{"compound": "Ba2CdWO6", "space_group": "C2/m", "method": "DFT (r2SCAN)", "nearest neighbours (W–O) [Å]": 1.92, "nearest neighbours (Cd–O) [Å]": 2.27, "nearest neighbours (Ba–O) [Å]": 2.76}
{"compound": "monoclinic CsCrO₄H", "space_group": "#14", "method": "DFT (r2SCAN)", "nearest neighbours (O–H) [Å]": 1.00, "nearest neighbours (Cr–O) [Å]": 1.60, "nearest neighbours (Cs–O) [Å]": 3.13}
{"compound": "skutterudite Co2Ge3Te3", "space_group": "R-3", "method": "DFT (r2SCAN)", "electrons per atom (filled shells, Co 3d)": 8.0, "band centre from the valence band top (filled shells, Co 3d) [eV]": -1.73, "electrons per atom (filled shells, Ge 4s)": 1.6, "band centre from the valence band top (filled shells, Ge 4s) [eV]": -8.01, "electrons per atom (filled shells, Ge 4p)": 2.6, "band centre from the valence band top (filled shells, Ge 4p) [eV]": -3.17}
{"compound": "CdTe/Hg₀.₅Mg₀.₅S₀.₂₅Te₀.₇₅ heterojunction on a (001) CdTe substrate", "method": "HSE06 with spin–orbit coupling", "electron barrier from the first layer into the second [eV]": -0.365, "hole barrier from the first layer into the second [eV]": 0.126, "calculated first layer's gap [eV]": 1.27, "calculated second layer's gap [eV]": 1.03}